[optB88-vdW] Hf₂ZnIn (P4/mmm, #123): unit cell volume (4 atoms) = 78.76 Å³
[DFT (r2SCAN)] Y₃PtGa₃Sn₂ (P6̄2m, #189): unit cell volume (Z = 1) = 199.5 Å³, volume per atom = 22.17 Å³
[PET-OMat-S (machine-learned potential)] Bi₂O₂S (I4/mmm, #139): unit cell volume (Z = 2) = 181.1 Å³
[DFT (r2SCAN)] ThS (Fm3̄m, #225): unit cell volume = 187.4 Å³, number of formula units Z = 4, volume per atom = 23.43 Å³
[DFT-LDA] Ti₃In (Cmcm, #63): unit cell volume = 269.5 Å³, number of atoms in the cell = 16, volume per atom = 16.84 Å³
[PET-OMat-S (machine-learned potential)] MgCdZnSe3 (P63mc): unit cell volume (12 atoms) = 321.7 Å³, volume per atom = 26.81 Å³
[DFT (r2SCAN)] CuInGeS₄ (I4̄, #82): unit cell volume (14 atoms) = 313.5 Å³
[DFT (PBE)] ordered Hf₀.₅Ti₀.₅O₂ (P4/nbm, #125): unit cell volume = 125.6 Å³, number of atoms in the cell = 12
[DFT (PBE)] zinc-blende BP (F-43m): unit cell volume = 94.25 Å³, number of formula units Z = 4, volume per atom = 11.78 Å³
[r2SCAN+rVV10] Cs₄RbCl₅ (I4/mmm, #139): unit cell volume = 806.4 Å³, number of formula units Z = 2
[DFT (r2SCAN)] CrReRuP (I-4): unit cell volume = 418.2 Å³, number of formula units Z = 8
[DFT (r2SCAN)] RaCa(BO₃)F (Cm, #8): unit cell volume (Z = 6) = 638.0 Å³, volume per atom = 15.19 Å³
[PBE+D3(BJ)] PbSiO₃ (Cmcm, #63): unit cell volume = 224.1 Å³, number of formula units Z = 4
[r2SCAN+rVV10] W₂O₄(P₂O₇) (Pnma, #62): unit cell volume = 835.2 Å³, number of formula units Z = 4
[r2SCAN+U+rVV10] CsIn₂VCl₆ (P2₁/c, #14): unit cell volume = 573.4 Å³, number of formula units Z = 2
[DFT (r2SCAN)] Fe₁₃Pt₃ (Amm2, #38): unit cell volume = 404.8 Å³, number of atoms in the cell = 32, volume per atom = 12.65 Å³
[DFT (PBEsol)] Y₄ZnGa₃ (Imm2, #44): unit cell volume = 368.9 Å³, number of atoms in the cell = 16
[DFT (PBEsol)] CaPtZn₂ (P4/mmm, #123): unit cell volume (4 atoms) = 69.79 Å³
[r2SCAN+rVV10] Al₅O₆(NO₂)(OH)₂ (P1̄, #2): unit cell volume = 315.7 Å³, number of atoms in the cell = 36
[SevenNet-0 (machine-learned potential)] ordered SnSi₁.₅Ge₀.₅C₂ (Imm2, #44): unit cell volume (20 atoms) = 286.9 Å³
[DFT (PBE)] double perovskite LiBa₂ReO₆: unit cell volume = 549.9 Å³, number of atoms in the cell = 40, volume per atom = 13.75 Å³
[r2SCAN+D3(BJ)] LiCuBi₂O₂S₂ (P4̄m2, #115): unit cell volume (Z = 1) = 126.5 Å³
[r2SCAN+D4] willemite (Zn₂SiO₄): unit cell volume (hexagonal axes, Z = 18) = 1552 Å³
[revTPSS] hcp Os: unit cell volume (2 atoms) = 27.72 Å³
[HSEsol] Ag₄MgSnTe₄ (R3̄m, #166): unit cell volume (hexagonal axes) = 779.1 Å³, number of atoms in the cell = 30, volume per atom = 25.97 Å³
[MACE-MPA-0 (machine-learned potential)] Cd₂Zn₅Te₇ (R3m, #160): unit cell volume (hexagonal axes) = 1334 Å³, number of formula units Z = 3
[vdW-DF-cx] PbTiO₂S (P4/mmm, #123): unit cell volume (Z = 1) = 76.21 Å³
[r2SCAN+rVV10] La₃IrI₃ (I4₁32, #214): unit cell volume (56 atoms) = 1981 Å³
[DFT-LDA] cubic perovskite RbCaCl₃: unit cell volume (Z = 1) = 142.4 Å³
[hybrid DFT (HSE06)] ordered Hg₀.₅Cd₀.₅Se (P3m1, #156): unit cell volume = 234.1 Å³, number of atoms in the cell = 8
[MACE-MPA-0 (machine-learned potential)] InBN₂ (P3m1, #156): unit cell volume = 42.49 Å³, number of atoms in the cell = 4
[MACE-MPA-0 (machine-learned potential)] Cr5Fe3 (Cmmm): unit cell volume = 186.0 Å³, number of formula units Z = 2, volume per atom = 11.63 Å³